Formula; Symmetry; System; Theory; Remark; Result
LiHSe; Amm2; -; AK13; -; calculated band-gap energy 3.42 eV
h-ZrRuP; P-62m; +1% biaxial strain in the (11-20) plane; PET-OMAD-S (machine-learned potential); -; "energy relative to the unstrained structure 3.224 meV atom⁻¹; average in-plane normal stress (+ tensile, − compressive) 3.466 GPa"
LiScAlBiO6; R3; -; r²SCAN; -; low-frequency dielectric constant 14.3
C18H15Cl2NO3; P-1; -; r²SCAN+rVV10; -; "number of electrons in occupied 2p states per C atom 2.7; occupied C 2p band center relative to the valence band maximum -4.89 eV; number of electrons in occupied 1s states per H atom 0.7; occupied H 1s band center relative to the valence band maximum -5.27 eV; number of electrons in occupied 2p states per O atom 4.5; occupied O 2p band center relative to the valence band maximum -3.77 eV"
Cu2MnZrS4 (copper manganese zirconium sulfide); I-42m; -; r²SCAN shifted to the HSE06 gap; -; "calculated absorption onset relative to the band gap 0.15 eV; threshold energy for direct absorption of 10 per micrometer 2.76 eV; direct contribution to the absorption coefficient at 589 nm 0.00 per μm; maximum theoretical PV efficiency for a 0.5-micrometer-thick absorber (direct absorption only) 12.3 %"
Bi11O16(PO4); P1; -; r²SCAN+SOC; -; "spin-splitting energy ΔE (VB) 6 meV; conduction-electron spin splitting 32 meV"
La12PdAuIn4; P-62m; -1.5% biaxial strain in the (0001) plane; HSE; -; cell volume per atom 32.0 Å³/atom
Im-3m Ta(110) on I-42d ZnSnP2(110); -; -; r²SCAN+rVV10; this method failed a lab check: work of separation; separation work 3.15 J m-2
CuIn2Sn2; P4bm; (001) surface; r²SCAN; -; surface energy 0.45 J m-2
SrNbO3; Pnma; -; r²SCAN; -; "Drude plasma frequency 4.7 eV; rms electron speed at EF 0.66 ×10⁶ m/s; ħω_ln 34 meV; root-mean-square phonon energy ħω_2 weighted by electron–phonon coupling 48 meV; product λ⟨ω²⟩ of electron-phonon coupling strength and mean-square phonon energy 530 meV²; phonon energy at which the cumulative electron-phonon coupling λ(ω) reaches half its total 39 meV"
CrB-type ScSi; -; -; r²SCAN; -; "plasma energy ħω_p 4.05 eV; √⟨v_F²⟩ 4.84 ×10⁵ m/s; ρ0λ product 14.9 ×10⁻¹⁶ Ω m²; smallest principal plasma frequency 2.37 eV; plasma frequency along the direction where it is highest 5.92 eV; best-axis ρλ 6.96 ×10⁻¹⁶ Ω m²"
Y-Fe-Pd compound YFePd6; P4/mmm; -; r²SCAN; -; "Y 4d partial density of states at the Fermi level per eV per Y atom 0.36; Fe 3d partial density of states at the Fermi level per eV per Fe atom 0.42; Pd 4d partial density of states at the Fermi level per eV per Pd atom 0.46"